Compound & Symmetry & Functional & Result \\
\hline
CaFeO3 & P21/c & hybrid DFT (HSE06) & computed band gap 0.92 eV \\
Nb-W-Mo compound Nb$_{2}$W$_{3}$Mo & Imma & DFT (r2SCAN) & partial DOS of Nb 4d states at E$_{F}$ per eV and Nb atom 0.33; partial DOS of W 5d states at E$_{F}$ per eV and W atom 0.38; partial DOS of Mo 4d states at E$_{F}$ per eV and Mo atom 0.33 \\